## tetragonal CsNaS (space group P4/nmm)
r²SCAN+rVV10 results
energy above hull: 0.0 meV/atom
cohesive energy: 2.99 eV/atom
density: 3.52 g/cm³

## CsNiRhBr6 (space group P312)
r²SCAN+U+rVV10 results
energy above hull: 63 meV/atom
density: 4.32 g/cm³